Computed values

PET-OMat-S (machine-learned potential) gives V6CSe2 in C2/m a unit cell volume of 237.2 Å³ and a number of formula units Z of 2.
r2SCAN meta-GGA predicts that Pt2VAl in P4/mmm has a unit cell volume of 57.80 Å³ and a number of formula units Z of 1.
r2SCAN+rVV10 gives EuGe2-type BaSi2 a unit cell volume (3 atoms) of 75.66 Å³.
DFT (PBEsol) gives MnIr2 in Cmmm, orthorhombic a unit cell volume (12 atoms) of 158.4 Å³.
r2SCAN meta-GGA predicts that CaBi2TeSe3 in R-3m, rhombohedral has a unit cell volume (hexagonal axes, 42 atoms) of 1286 Å³ and a volume per atom of 30.63 Å³.
BEEF-vdW gives MgNi4Ag4 in I4/mmm a unit cell volume (18 atoms) of 270.3 Å³.
DFT (PBEsol) gives ordered Mg0.625Zn0.375Se in R3m, rhombohedral a unit cell volume (hexagonal axes, 48 atoms) of 936.9 Å³.
r2SCAN meta-GGA gives MgTiIrIn in P4mm, tetragonal a unit cell volume of 70.92 Å³, a number of formula units Z of 1 and a volume per atom of 17.73 Å³.